At the r²SCAN level, MgSc2O4 in Fd-3m shows an avg. Bader charge (Mg) of 1.76 e, an avg. Bader charge (Sc) of 2.07 e and an avg. Bader charge (O) of -1.47 e. At the r²SCAN level, MgNi4Rh in F-43m shows an avg. Bader charge (Mg) of 1.63 e, an avg. Bader charge (Ni) of -0.27 e and an avg. Bader charge (Rh) of -0.56 e. At the r2SCAN+rVV10 level, Al2BiP in I-42d shows an avg. Bader charge (Al) of 1.93 e, an avg. Bader charge (Bi) of -1.66 e and an avg. Bader charge (P) of -2.20 e. At the r²SCAN level, Sc6Rh2Zn in Immm shows an avg. Bader charge (Sc) of 1.18 e, an avg. Bader charge (Rh) of -2.45 e and an avg. Bader charge (Zn) of -2.20 e. According to r2SCAN+rVV10, europium polonide (EuPo) in Fm-3m has an avg. Bader charge (Eu) of 1.36 e and an avg. Bader charge (Po) of -1.36 e. At the r2SCAN+rVV10 level, C22H28I2N4O2PtS2 in P-1 shows an avg. Bader charge (N) of -1.31 e, an avg. Bader charge (H) of 0.11 e, an avg. Bader charge (Pt) of 0.08 e, an avg. Bader charge (C) of 0.23 e, an avg. Bader charge (O) of -1.21 e and an avg. Bader charge (S) of 0.12 e. At the r²SCAN level, RhGaSb in F-43m shows an avg. Bader charge (Rh) of -0.86 e, an avg. Bader charge (Ga) of 0.52 e and an avg. Bader charge (Sb) of 0.34 e. At the r2SCAN+rVV10 level, RbNbOBr2Cl2 in C2 shows an avg. Bader charge (Rb) of 0.86 e, an avg. Bader charge (Nb) of 2.51 e, an avg. Bader charge (O) of -1.03 e, an avg. Bader charge (Br) of -0.56 e and an avg. Bader charge (Cl) of -0.61 e. According to r2SCAN+rVV10, C13H9N3O5 in P2_1 has an avg. Bader charge (C) of 0.18 e, an avg. Bader charge (H) of 0.16 e, an avg. Bader charge (O) of -0.64 e and an avg. Bader charge (N) of -0.20 e. At the r²SCAN level, CaGaIrO6 in P-31c shows an avg. Bader charge (Ca) of 1.67 e, an avg. Bader charge (Ga) of 2.01 e, an avg. Bader charge (Ir) of 2.43 e and an avg. Bader charge (O) of -1.02 e. At the r2SCAN+U level, Cr(BF4)2 in C2/c shows an avg. Bader charge (Cr) of 1.66 e, an avg. Bader charge (B) of 2.52 e and an avg. Bader charge (F) of -0.84 e. According to r2SCAN+rVV10, Tl3Pb2PaS6 in C2/m has an avg. Bader charge (Tl) of 0.61 e, an avg. Bader charge (Pb) of 1.08 e, an avg. Bader charge (Pa) of 2.30 e and an avg. Bader charge (S) of -1.05 e. According to r2SCAN+rVV10, C24H22O12P4Rb2 in P-1 has an avg. Bader charge (Rb) of 0.91 e, an avg. Bader charge (H) of 0.23 e, an avg. Bader charge (C) of -0.15 e, an avg. Bader charge (P) of 3.68 e and an avg. Bader charge (O) of -1.51 e. At the r2SCAN+rVV10 level, Sb5Se8 in F-43m shows an avg. Bader charge (Sb) of 1.04 e and an avg. Bader charge (Se) of -0.65 e. At the r²SCAN level, La3CoIn in P6_3/mmc shows an avg. Bader charge (La) of 0.97 e, an avg. Bader charge (Co) of -1.18 e and an avg. Bader charge (In) of -1.71 e. At the r²SCAN level, Ta2NbMo5 in I4/mmm shows an avg. Bader charge (Ta) of 0.57 e, an avg. Bader charge (Nb) of 0.65 e and an avg. Bader charge (Mo) of -0.36 e. According to r2SCAN+rVV10, BaAu2BiAs in P21/m has an avg. Bader charge (Ba) of 1.36 e, an avg. Bader charge (Au) of -0.56 e, an avg. Bader charge (Bi) of 0.03 e and an avg. Bader charge (As) of -0.27 e. At the r²SCAN level, La2OSeF2 in R-3m shows an avg. Bader charge (La) of 2.14 e, an avg. Bader charge (O) of -1.38 e, an avg. Bader charge (Se) of -1.30 e and an avg. Bader charge (F) of -0.81 e. At the r²SCAN level, BaAg10Ga2 in Fmmm shows an avg. Bader charge (Ba) of 1.29 e, an avg. Bader charge (Ag) of -0.15 e and an avg. Bader charge (Ga) of 0.11 e. At the r2SCAN+rVV10 level, Y4Cu3Bi8 in P-4m2 shows an avg. Bader charge (Y) of 1.64 e, an avg. Bader charge (Cu) of -0.30 e and an avg. Bader charge (Bi) of -0.71 e. At the r2SCAN+rVV10 level, CsK2Na3I6 in C2/m shows an avg. Bader charge (Cs) of 0.78 e, an avg. Bader charge (K) of 0.83 e, an avg. Bader charge (Na) of 0.87 e and an avg. Bader charge (I) of -0.84 e. According to r²SCAN, Cu6AuAl in P-6m2 has an avg. Bader charge (Cu) of -0.13 e, an avg. Bader charge (Au) of -0.58 e and an avg. Bader charge (Al) of 1.35 e. At the r2SCAN+U level, Ag2CrF7 in C2/c shows an avg. Bader charge (Ag) of 1.12 e, an avg. Bader charge (Cr) of 2.29 e and an avg. Bader charge (F) of -0.65 e. According to r²SCAN, MoAl3 in C2/m has an avg. Bader charge (Mo) of -2.48 e and an avg. Bader charge (Al) of 0.83 e.